DFT results

Within r2SCAN+rVV10, monoclinic Tl3CeY2S6 (C2/m) is found to have a conduction-band density-of-states effective mass of 3.9 mₑ, an effective density of states in the conduction band at 300 K of 2e+20 per cm³, an E(next same-spin CB) − E(lowest CB) of 0.01 eV, an absolute energy difference between the majority- and minority-spin conduction band edges of 0.15 eV, a valence-band density-of-states effective mass of 20 mₑ and an effective density of states at the valence band edge at 300 K of 2.3e+21 per cm³. P vacancy in Li4P2S6 (P-3m1) (site 2d at 1/3 2/3 0.82) was studied in r2SCAN with HSE06 band edges (remark: further charges may be stable), where its no-phonon line energy for hole trapping by the defect in charge state -1 equals 2.16 eV, its Franck–Condon relaxation energy on hole trapping by the -1 charge state equals 0.81 eV, its mean phonon energy Eph for capture of a hole by the -1 charge state equals 34 meV, its lower bound to the Huang-Rhys S factor for hole capture at a centre in charge state -1 equals 23.8, its classical activation energy for non-radiative capture of a hole by the defect with charge -1 equals 0.56 eV and its PL band maximum ħω_max for radiative capture of a VBM hole in charge state -1 equals 1.35 eV. Within DFT-r2SCAN, monoclinic Ru3Ni2Al5 (P2/m) (+1.5% equibiaxial strain in (001)) is found to have a volume of 12.9 Å³ per atom. rhombohedral Hg4Cd3Se2Te5 (R3m) was studied in Stillinger-Weber (force field), where its volume equals 32.0 Å³ per atom. triclinic RbGeTe3 (P-1) was studied in r2SCAN+rVV10, where its electric field gradient (EFG) Vzz at rubidium nuclei equals 2.08 ×10²¹ V/m², its (Vxx − Vyy)/Vzz at the Rb site equals 0.39, its unsigned quadrupole coupling constant (QCC) of Rb equals 6.71 MHz, its highest nuclear quadrupole resonance frequency of rubidium equals 3.44 MHz, its electric field gradient (EFG) Vzz at germanium nuclei equals -5.46 ×10²¹ V/m² and its (Vxx − Vyy)/Vzz at the Ge site equals 0.65. Na4CaP2 (R-3m) was studied in r2SCAN shifted to the HSE06 gap, where its calculated absorption onset energy minus bandgap equals 0.12 eV, its direct absorption onset at α = 10 μm⁻¹ equals 2.54 eV, its optical absorption coefficient for vertical transitions at a wavelength of 589 nm equals 5.1 per μm and its photovoltaic efficiency limit of a 0.5 μm film from direct optical transitions equals 26.8 %. Within DFT-r2SCAN, Ti4CN2 (Cmcm) is found to have a bare conduction-electron plasma energy Ep of 2.34 eV, a minimum unscreened plasma energy over polarizations of 1.91 eV, an energy of the lowest plasmon mode of 13.37 eV, a plasmonic quality factor −ε1/ε2 at 633 nm of 0.15, a solar absorptance αs (opaque) of 42 % and a T_vis of a 10 nm film of 27 %. tetragonal TiRh5Al4 (P4/mmm) was studied in DFT-r2SCAN, where its volume equals 13.5 Å³ per atom. Within OFR2, Co2AlGa2 (P-3m1) is found to have a volume of 13.1 Å³ per atom. Within DFT-r2SCAN, cubic Ca6HfO8 (Fm-3m) is found to have a centroid of the Ca-projected phonon DOS of 234 cm^-1, a centroid of the Hf-projected phonon DOS of 164 cm^-1 and a centroid of the O-projected phonon DOS of 384 cm^-1. Within DFT-r2SCAN, CoS2 (Pnnm) is found to have an unscreened plasma frequency of 3.27 eV, a Fermi velocity vF (rms) of 4.24 ×10⁵ m/s, an interconnect figure of merit ρλ of 22.3 ×10⁻¹⁶ Ω m², a minimum plasma frequency of 3.03 eV, a maximum plasma energy ħω_p of 3.61 eV and a ρ0λ along the best axis of 18.3 ×10⁻¹⁶ Ω m². monoclinic Y5Rh (C2/m) was studied in DFT-r2SCAN, where its d ln μ/d ln V of the magnetic moment μ equals 5.48 and its bulk modulus equals 46.4 GPa. P21/m V2O5(001) on Pnma Mg2SiO4(101) was studied in r2SCAN+rVV10, where its work per unit area to separate the interface into two free surfaces equals 0.66 J/m², its shortest nearest-neighbor distance across the interface equals 1.96 angstrom and its interface dipole barrier equals 1.79 eV. Ba8Si (I4/mmm) was studied in DFT-r2SCAN, where its ρλ along the worst axis equals 48.7 ×10⁻¹⁶ Ω m². Within r2SCAN+rVV10, a F-43m BAs(110)/Aea2 Si2CN4(100) stack is found to have a work per unit area to separate the interface into two free surfaces of 1.27 J/m², a shortest nearest-neighbor distance across the interface of 1.56 angstrom and an interface dipole barrier of 0.373 eV. Within DFT-r2SCAN, orthorhombic Na3AlP2 (Ibam) (temperature: 300 K) is found to have a frequency ω at which the normalized cumulative κL of 100 nm grains reaches 50% of 88 cm^-1 and a frequency ω at which the normalized cumulative κL of 100 nm grains reaches 90% of 291 cm^-1. Within DFT-r2SCAN, monoclinic IrS2 (C2/m) is found to have an absorption cross section per particle volume (C_abs/V) for a small sphere immersed in water, 400 to 700 nm of 7.6 μm²/μm³ and an absorption cross section per particle volume (C_abs/V) for a small sphere immersed in water, 700 to 1350 nm of 3.6 μm²/μm³. hexagonal SiP2O7 (P63/m) (-2% equibiaxial strain in (0001)) was studied in DFT-PBEsol, where its static dielectric constant equals 6.0. Within DFT-r2SCAN, VRu6Ga5 (Immm) is found to have an unscreened plasma frequency of 3.90 eV, a Fermi velocity vF (rms) of 3.42 ×10⁵ m/s, an interconnect figure of merit ρλ of 13.0 ×10⁻¹⁶ Ω m², a minimum plasma frequency of 3.02 eV, a maximum plasma energy ħω_p of 4.44 eV and a ρ0λ along the best axis of 11.2 ×10⁻¹⁶ Ω m². rhombohedral Ir2AgSn4 (R-3m) was studied in DFT-r2SCAN, where its average net Bader charge per Ir atom equals -1.29 e, its average net Bader charge per Ag atom equals -0.14 e and its average net Bader charge per Sn atom equals 0.68 e. Al on In's site next to Mg on In's site in bixbyite In2O3 (Ia-3) was studied in PBE0, where its association energy (energy cost of separating the pair) for (Al_In-Mg_In) (q = 0) formed from Al_In (q = 0) + Mg_In (q = 0) equals 0.15 eV and its association energy (energy cost of separating the pair) for (Al_In-Mg_In) (q = -1) formed from Al_In (q = 0) + Mg_In (q = -1) equals -0.05 eV. Within DFT-r2SCAN, tetragonal Mn6NiRh (P4/mmm) is found to have an absorptive part ε2 of the interband dielectric function averaged from 800 to 2500 nm of 26. A potassium dopant on a barium site (KBa) in tetragonal BaSm2PtO5 (P4/mbm) was studied in r2SCAN with HSE06 band edges (remark: further charges may be stable), where its no. of unpaired e⁻ (charge 0) equals 1 and its no. of unpaired e⁻ (charge -1) equals 0.00. Within DFT-HSE06, orthorhombic BiAsS3 (Pnma) is found to have a high-frequency dielectric constant of 10.1, a refractive index n of 3.18, a Δn of 0.053, a sub-bandgap reflectance of 0.272 and an electronic contribution to the polarizability of 22.3 Å³ per formula unit. Within DFT-r2SCAN, tetragonal Nb3IrPt2 (P4/mmm) is found to have a ρλ along the worst axis of 15.9 ×10⁻¹⁶ Ω m². Within DFT-r2SCAN, NaFe4As12 (Im-3) is found to have a modulus of rigidity of 79 GPa and a Young modulus of 189 GPa. monoclinic Sn6GeF16 (C2/c) was studied in r2SCAN+rVV10, where its mean atoms-in-molecules (AIM) basin volume for Sn equals 22.0 Å3, its mean atoms-in-molecules (AIM) basin volume for Ge equals 5.4 Å3 and its mean atoms-in-molecules (AIM) basin volume for F equals 14.1 Å3. Within DFT-r2SCAN, a random alloy of LuNb0.1Ta0.9O4 (C2/c) is found to have a volume of 11.8 Å³ per atom. triclinic MgP4O6Cl10 (P-1) was studied in r2SCAN+rVV10, where its hydrostatic pressure coefficient of the energy gap equals 15.3 meV/GPa, its calculated derivative of the band gap with respect to ln V equals -0.15 eV, its calculated dE_g^dir/d ln V equals -0.15 eV and its bulk modulus equals 9.6 GPa. W7Ir (C2/m) was studied in DFT-PBEsol, where its mean density of states in a window of roughly ±0.2 eV centred on EF equals 0.712 states/eV per atom, its modulus of rigidity (Hill average) equals 141.6 GPa, its Hill Young's modulus EH equals 371.1 GPa, its Hill-averaged Poisson ratio equals 0.310, its longitudinal sound speed in the polycrystalline material equals 5.100 km s⁻¹ and its aggregate shear-wave velocity VS equals 2.676 km s⁻¹. monoclinic C8H16N6S2 (C2/c) was studied in r2SCAN+rVV10, where its second-order elastic constant C46 equals 2.3 GPa. Within DFT-r2SCAN, orthorhombic BaAg (Cmcm) is found to have a ρλ along the worst axis of 29.6 ×10⁻¹⁶ Ω m².